{"compound": "Sn4Zn3Ba2Ge", "space_group": "#115", "method": "r2SCAN meta-GGA", "number of electrons in occupied 5p states per Ba atom": 6.0, "normalized first moment of the occupied Ba 5p projected density of states about EF [eV]": -14.18, "number of electrons in occupied 3d states per Zn atom": 10, "normalized first moment of the occupied Zn 3d projected density of states about EF [eV]": -7.69, "number of electrons in occupied 5s states per Sn atom": 1.7, "normalized first moment of the occupied Sn 5s projected density of states about EF [eV]": -7.38}
{"compound": "NiAs-type AlAs", "space_group": "P63/mmc", "method": "HSE06 hybrid DFT", "frequency of the lowest Γ-point optical mode (negative values denote imaginary frequencies) [cm-1]": 164.0}
{"compound": "BiGd3O7", "space_group": "#63", "method": "HSE06 hybrid DFT", "high-frequency relative permittivity": 4.32, "index of refraction (n)": 2.08, "optical birefringence": 0.040, "sub-gap reflectivity R": 0.123, "αe [Å³ per formula unit]": 19.8}
{"compound": "Cr4MnAgS8", "space_group": "#216", "system": "at 600 K", "method": "r2SCAN meta-GGA", "50% thermal conductivity accumulation frequency at 100 nm grain size [cm-1]": 56, "90% thermal conductivity accumulation frequency at 100 nm grain size [cm-1]": 178}
{"compound": "RuRhAl2", "space_group": "P4/mmm", "method": "r2SCAN meta-GGA", "Vzz at the Ru nucleus [×10²¹ V/m²]": 2.40, "EFG asymmetry parameter η at the Ru site": 0.00, "Ru NQCC (absolute value) [MHz]": 26.6, "highest zero-field quadrupole resonance frequency of the Ru nuclei [MHz]": 7.99, "Vzz at the Rh nucleus [×10²¹ V/m²]": -2.61, "EFG asymmetry parameter η at the Rh site": 0.00}
{"compound": "ordered Ta0.5Nb0.5Fe", "space_group": "#123", "method": "r2SCAN meta-GGA", "calculated Eg [eV]": 0.0}
{"compound": "Mg3Se2S", "space_group": "Cc", "method": "r2SCAN+rVV10", "bulk modulus B0 [GPa]": 54}
{"compound": "amorphous Ta66Ge29Nb5 oxide", "method": "r2SCAN meta-GGA", "remark": "a learned potential made the glass", "static relative permittivity": 15.191}
{"compound": "HfZrTi2Se8", "system": "sheet", "method": "MS2", "electron affinity [eV]": 5.3}
{"compound": "Y2Sn5", "space_group": "Pmmn", "method": "r2SCAN meta-GGA", "absorptive part of the interband relative permittivity at 3 eV": 15, "absorptive part of the interband relative permittivity at 5 eV": 7.0}
{"compound": "W2InScO8", "space_group": "#164", "method": "r2SCAN+U", "E_form [eV/atom]": -2.4}
{"compound": "In4Ba", "space_group": "#2", "method": "r2SCAN meta-GGA", "elastic constant C44 [GPa]": 25.2, "elastic constant C55 [GPa]": 25.7, "elastic constant C14 [GPa]": 1.9, "elastic constant C15 [GPa]": -0.2, "elastic constant C24 [GPa]": 1.8}